compound; space group; case; theory; remark; result
TlGaSe2; I4/mcm; (100) surface; r2SCAN+rVV10; -; γ_surf 0.34 J m-2
Ni7Ir3Si4; C2/m; -; r2SCAN; -; "N_3d(E_F) of Ni in states/(eV·Ni atom) 0.63; N_5d(E_F) of Ir in states/(eV·Ir atom) 0.75; N_3p(E_F) of Si in states/(eV·Si atom) 0.19"
Mg2TeSe; I-42d; Se vacancy, in the growth that favours it most; r2SCAN+rVV10 with HSE06 band edges; further charges may be stable; "ΔE_f(q = +2) with the Fermi energy at the VBM -1.47 eV; ΔE_f(q = +1) with the Fermi energy at the VBM 0.11 eV; ΔE_f(q = 0) with the Fermi energy at the VBM 1.55 eV; ΔE_f(q = -1) with the Fermi energy at the VBM 4.61 eV; ΔE_f(q = -2) with the Fermi energy at the VBM 8.42 eV"
Hf₃Rh₂Sn₃; P-62m, no. 189; -; r2SCAN; -; N(E_F) with SOC 0.47 per eV per atom
Cr₂S₂BrCl; Pmm2, no. 25; -; r2SCAN+rVV10; -; "Curie point T_c 180 K; T_MF 323 K; Weiss temperature 323 K; magnon bandwidth 80 meV"
Y₂Pd₂Ge₃; Cmcm, no. 63; -; r2SCAN; -; "N_4d(E_F) of Y in states/(eV·Y atom) 0.59; N_4d(E_F) of Pd in states/(eV·Pd atom) 0.34; N_4s(E_F) of Ge in states/(eV·Ge atom) 0.018; N_4p(E_F) of Ge in states/(eV·Ge atom) 0.33"
FeRhPt2; Cmmm; -; r2SCAN; -; "Drude plasma frequency 6.48 eV; rms band velocity at the Fermi level 5.26 ×10⁵ m/s; ρλ 6.89 ×10⁻¹⁶ Ω m²; minimum unscreened plasma frequency 5.90 eV; maximum plasma frequency 7.37 eV; product of bulk resistivity and mean free path (ρ_0λ) along the optimal axis 5.18 ×10⁻¹⁶ Ω m²"
CaMg₃Ga₄; P4/mmm, no. 123; -; r2SCAN; -; "N_3d(E_F) of Ca in states/(eV·Ca atom) 0.28; N_4s(E_F) of Ga in states/(eV·Ga atom) 0.092; N_4p(E_F) of Ga in states/(eV·Ga atom) 0.39"